Simulation summary

Q: What does DFT (r2SCAN) give for rhombohedral Ba<sub>2</sub>Mg<sub>3</sub>Zn (No. 166)?
A: The Ba magnetic moment is 0.05 Bohr magnetons and the Zn magnetic moment is 0.05 Bohr magnetons.

Task: estimate the r2SCAN+U result for Rb2NpF8 (I4/mmm).
Answer: Np magnetic moment 0.96 Bohr magnetons

Q: What does DFT (r2SCAN) give for cubic Ni<sub>4</sub>PdZr (No. 216)?
A: The Zr magnetic moment is -0.10 Bohr magnetons, the Ni magnetic moment is 0.38 Bohr magnetons and the Pd magnetic moment is 0.04 Bohr magnetons.

Task: estimate the r2SCAN+U result for trigonal Fe<sub>2</sub>O<sub>9</sub>SnSr<sub>3</sub> (No. 164).
Answer: Fe magnetic moment 3.51 Bohr magnetons

Task: estimate the DFT (r2SCAN) result for orthorhombic Co<sub>3</sub>La<sub>2</sub> (No. 43).
Answer: La magnetic moment -0.20 Bohr magnetons

Q: What does DFT (r2SCAN) give for olivine-type GeNaO<sub>4</sub>Yb?
A: The Yb magnetic moment is 0.95 Bohr magnetons.

Q: What does r2SCAN+rVV10 give for VSeS (R-3m)?
A: The V magnetic moment is 1.11 Bohr magnetons, the Se magnetic moment is -0.15 Bohr magnetons and the S magnetic moment is -0.08 Bohr magnetons.

Task: estimate the DFT (r2SCAN) result for orthorhombic Au<sub>2</sub>Mn<sub>3</sub>Pd<sub>3</sub> (No. 47).
Answer: Au magnetic moment 0.05 Bohr magnetons

Task: estimate the DFT (r2SCAN) result for monoclinic As<sub>4</sub>Cr<sub>3</sub>Ni (No. 10).
Answer: Ni magnetic moment 0.77 Bohr magnetons

Q: What does r2SCAN+U give for orthorhombic Cl<sub>8</sub>Li<sub>5</sub>Ni (No. 65)?
A: The Ni magnetic moment is 1.17 Bohr magnetons.

Task: estimate the r2SCAN+U+rVV10 result for trigonal I<sub>6</sub>LiMn<sub>2</sub> (No. 162).
Answer: Mn magnetic moment 4.51 Bohr magnetons and I magnetic moment -0.05 Bohr magnetons

Q: What does r2SCAN+U give for monoclinic F<sub>7</sub>In<sub>3</sub>Np (No. 8)?
A: The Np magnetic moment is 2.57 Bohr magnetons.

Task: estimate the DFT (r2SCAN) result for tetragonal Ni<sub>12</sub>Sb<sub>3</sub>V (No. 123).
Answer: V magnetic moment 0.21 Bohr magnetons

Task: estimate the DFT (r2SCAN) result for monoclinic GeMn<sub>4</sub>Ni<sub>4</sub>Si<sub>3</sub> (No. 6).
Answer: Ge magnetic moment -0.11 Bohr magnetons

Task: estimate the DFT (r2SCAN) result for tetragonal Fe<sub>2</sub>TaY (No. 123).
Answer: Y magnetic moment -0.20 Bohr magnetons, Ta magnetic moment -0.44 Bohr magnetons and Fe magnetic moment 2.42 Bohr magnetons

Q: What does DFT (r2SCAN) give for orthorhombic Ni<sub>2</sub>Rh (No. 71)?
A: The Ni magnetic moment is 0.92 Bohr magnetons and the Rh magnetic moment is 0.93 Bohr magnetons.

Q: What does r2SCAN+rVV10 give for monoclinic BiK<sub>2</sub>PuSe<sub>4</sub> (No. 10)?
A: The Pu magnetic moment is 4.84 Bohr magnetons.

Task: estimate the DFT (r2SCAN) result for VFeZn (P3m1).
Answer: V magnetic moment -1.02 Bohr magnetons and Fe magnetic moment 2.43 Bohr magnetons

Q: What does r2SCAN+U give for triclinic CrF<sub>8</sub>In<sub>2</sub>Sr (No. 2)?
A: The Cr magnetic moment is 3.02 Bohr magnetons.

Task: estimate the DFT (r2SCAN) result for Ta3Mn4Al (P4/mmm).
Answer: Al magnetic moment -0.11 Bohr magnetons

Task: estimate the r2SCAN+U+rVV10 result for KPbMn2Br8 (P-3).
Answer: Pb magnetic moment -0.09 Bohr magnetons and Mn magnetic moment 4.31 Bohr magnetons

Q: What does DFT (r2SCAN) give for tetragonal FePt<sub>2</sub>Zr (No. 139)?
A: The Zr magnetic moment is -0.22 Bohr magnetons, the Fe magnetic moment is 2.99 Bohr magnetons and the Pt magnetic moment is 0.13 Bohr magnetons.

Q: What does r2SCAN+U give for monoclinic Br<sub>8</sub>Na<sub>2</sub>PbU (No. 10)?
A: The U magnetic moment is 1.97 Bohr magnetons.

Q: What does DFT (r2SCAN) give for WNi3Rh4 (Pmma)?
A: The W magnetic moment is -0.13 Bohr magnetons.